Simulation summary

Fe3Zn13 in Amm2, orthorhombic by r²SCAN → volume of the unit cell 431.4 Å³, number of atoms in the cell 32, volume per atom 13.48 Å³
Nb3Rh in Pm-3n, cubic by DFT-LDA → volume of the unit cell 130.7 Å³, number of atoms in the cell 8
strontium nitride fluoride (Sr2NF) in R-3m, rhombohedral by r²SCAN → volume of the unit cell (hexagonal axes) 226.8 Å³, number of atoms in the cell 12
tungsten diselenide (WSe2) in P6_3mc, hexagonal by r2SCAN+rVV10 → volume of the unit cell (Z = 4) 250.3 Å³, volume per atom 20.86 Å³
BaZn4Ge2Si in P4/mmm, tetragonal by r²SCAN → volume of the unit cell (8 atoms) 157.0 Å³, volume per atom 19.62 Å³
Ca5EuMn2N6 in Pm by r²SCAN → volume of the unit cell (Z = 1) 225.8 Å³
Cs3Mo2Cl9 in P-3m1 by r2SCAN+rVV10 → volume of the unit cell (Z = 1) 395.5 Å³
Ti2CoAl3 in Pmm2, orthorhombic by r²SCAN → volume of the unit cell (24 atoms) 351.1 Å³, volume per atom 14.63 Å³
SnPbS2 in P4/mmm, tetragonal by r²SCAN → volume of the unit cell (Z = 1) 102.6 Å³, volume per atom 25.65 Å³
L12 ZrAl3 in Pm-3m by r2SCAN+rVV10 → volume of the unit cell (Z = 1) 67.88 Å³, volume per atom 16.97 Å³
Ga3Bi3Te4Se2 in P-1, triclinic by DFT-LDA → volume of the unit cell 330.4 Å³, number of atoms in the cell 12, volume per atom 27.53 Å³
KTaSi2O7 in P4bm by r²SCAN → volume of the unit cell (Z = 4) 617.3 Å³, volume per atom 14.03 Å³
C12H17NO5S in P-1, triclinic by r2SCAN+rVV10 → volume of the unit cell 625.7 Å³, number of formula units Z 2
La2AuGe in Fm-3m, cubic by SevenNet-l3i5 (machine-learned potential) → volume of the unit cell 432.0 Å³, number of formula units Z 4, volume per atom 27.00 Å³
KPt4Bi2 in R-3m, rhombohedral by r2SCAN+rVV10 → volume of the unit cell (hexagonal axes, 21 atoms) 482.2 Å³
Zr5Ge3 in P6_3/mcm, hexagonal by GGA-PBEsol → volume of the unit cell (Z = 2) 308.8 Å³
Mn2Ga3 in P-3m1 by r²SCAN → volume of the unit cell 80.20 Å³, number of atoms in the cell 5
Pb4Sn2SeSTe4 in Cm by SG4 → volume of the unit cell 721.0 Å³, number of atoms in the cell 24
TlSrPbTaO6 in R3, rhombohedral by r²SCAN → volume of the unit cell (hexagonal axes) 422.1 Å³, number of atoms in the cell 30
NiPuF6 in R-3, rhombohedral by r2SCAN+U → volume of the unit cell (hexagonal axes) 353.0 Å³, number of atoms in the cell 24
In2Al3NP4 in R3m, rhombohedral by GGA-PBEsol → volume of the unit cell (hexagonal axes, 30 atoms) 605.3 Å³
SrLaCu4 in P6/mmm, hexagonal by r²SCAN → volume of the unit cell (6 atoms) 128.8 Å³
BaCaAl4Se4Te4 in C222 by HSE → volume of the unit cell (28 atoms) 865.5 Å³
iron orthosilicate (Fe2SiO4) in R3m, rhombohedral by r²SCAN → volume of the unit cell (hexagonal axes, Z = 6) 411.6 Å³